Formula & Space group & Method & States at the Fermi level [per eV per atom] \\
\hline
Cd1 Ce2 Pt2 & P4/mbm & r2SCAN & 1.17 \\
Ba1 Ge1 In1 Rh1 & P4/nmm & r2SCAN & 0.26 \\